Simulation summary

Within r2SCAN+rVV10, Fr4HfTe4 [I-42m] is found to have a distance to the convex hull of 0.0 meV/atom, a density of 5.61 g/cc and a heat of formation with spin-orbit effects included of -1.197 eV atom⁻¹.
Within r2SCAN+rVV10, AsInSe3 [C2/m] is found to have a density of 5.68 g/cc, an energy above the convex hull of competing phases of 9 meV/atom and a cohesive energy of 3.16 eV atom⁻¹.
Al2ILa2 [P6_3/mmc] was studied in r2SCAN+rVV10, where its elastic modulus c11 equals 110 GPa, its elastic modulus c12 equals 29.3 GPa, its elastic modulus c13 equals 32.1 GPa, its elastic modulus c33 equals 75.2 GPa and its elastic modulus c44 equals 40.3 GPa.
The (001) surface plane of Al2BiIrPd3 [P4/nmm] was studied in learned potential, on a structure that it relaxed and DFT didn't, where its ML-potential ΔE_ads(CO) on the ML-relaxed, not DFT-relaxed, structure equals -0.90 eV.
Ba3Ge2O8Zn [P-3m1] was studied in r²SCAN, where its energy spacing of the two uppermost valence bands equals 0.00 eV.
NpO8Se2Sr [P-1] was studied in HSE06, where its computed band gap equals 3.16 eV.
Within r²SCAN, InPd7Sn2 [I4/mmm] is found to have an intensity reflection coefficient at 450 nm of 56 %, an intensity reflection coefficient at 550 nm of 61 %, an intensity reflection coefficient at 633 nm of 64 % and an intensity reflection coefficient at 650 nm of 64 %.
Within r²SCAN, AlCu2S2Se [Cc] is found to have a plasma frequency of 2.43 eV, a root-mean-square Fermi velocity of 2.88 ×10⁵ m/s, a ρ0λ product of 25.2 ×10⁻¹⁶ Ω m², a lowest plasma frequency ωp of 2.04 eV, a maximum plasma frequency of 2.94 eV and a ρλ product along the best axis of 17.0 ×10⁻¹⁶ Ω m².